Computed values

ordered Mo0.5W0.5N (P-6m2, hexagonal), 1/1 superlattice / DFT-r2SCAN / computed band gap: 0.00 eV
LuN3W (C2/m, monoclinic) / DFT-HSE06 / computed band gap: 1.35 eV
Ni7Pt5 (C222, orthorhombic) / DFT-HSE06 / computed band gap: 0.00 eV
MnCo2Ga4 (P4/mmm) / DFT-r2SCAN / computed band gap: 0.00 eV
Al6Se5S (P3m1), at 0.5 GPa / HSE06+D3 / computed band gap: 1.96 eV
CuFrS3Th (Cmcm, orthorhombic) / r2SCAN+rVV10 / computed band gap: 2.21 eV
RbKBiO3 (C2/c) / DFT-HSE06 / computed band gap: 0.00 eV
MnNa2S2 (Ibam, orthorhombic), at the lattice parameters of Na2CoS2 / DFT-PBEsol / computed band gap: 0.00 eV
LiCaCoH6 (F-43m), +2% biaxial strain in the (110) plane, other dimensions held / PBE0 / computed band gap: 5.22 eV
As2GaNi5 (Immm, orthorhombic) / DFT-r2SCAN / computed band gap: 0.00 eV
MgCu2P4 (Fddd) / DFT-HSE06 / computed band gap: 0.67 eV
TiIr3SiGe (P-6m2), on the lattice of TiNi3SiGe / SCAN / computed band gap: 0.00 eV